DFT (r2SCAN) gives Ca2In (Pnma) a free-carrier plasma frequency of 1.89 eV, a square root of the mean-square Fermi velocity of 2.66 ×10⁵ m/s, a resistivity–mean free path product (ρλ) of 41.9 ×10⁻¹⁶ Ω m², a smallest intraband plasma frequency of 1.56 eV, an ωp,max of 2.14 eV and a product of bulk resistivity and mean free path (ρ0λ) along the optimal axis of 35.4 ×10⁻¹⁶ Ω m².
DFT (r2SCAN) gives ZrPd12In3 (P4/mmm, tetragonal) a free-carrier plasma frequency of 3.46 eV, a square root of the mean-square Fermi velocity of 3.57 ×10⁵ m/s, a resistivity–mean free path product (ρλ) of 17.5 ×10⁻¹⁶ Ω m², a smallest intraband plasma frequency of 2.02 eV, an ωp,max of 3.99 eV and a product of bulk resistivity and mean free path (ρ0λ) along the optimal axis of 14.1 ×10⁻¹⁶ Ω m².
DFT (r2SCAN) predicts that W4Mo (I4/m) has a free-carrier plasma frequency of 7.17 eV, a square root of the mean-square Fermi velocity of 8.78 ×10⁵ m/s, a resistivity–mean free path product (ρλ) of 8.85 ×10⁻¹⁶ Ω m², a smallest intraband plasma frequency of 7.17 eV, an ωp,max of 7.18 eV and a product of bulk resistivity and mean free path (ρ0λ) along the optimal axis of 8.82 ×10⁻¹⁶ Ω m².
DFT (r2SCAN) predicts that CaMgCu2 (Pnma, orthorhombic) has a free-carrier plasma frequency of 4.16 eV, a square root of the mean-square Fermi velocity of 5.77 ×10⁵ m/s, a resistivity–mean free path product (ρλ) of 17.4 ×10⁻¹⁶ Ω m², a smallest intraband plasma frequency of 2.73 eV, an ωp,max of 5.22 eV and a product of bulk resistivity and mean free path (ρ0λ) along the optimal axis of 11.9 ×10⁻¹⁶ Ω m².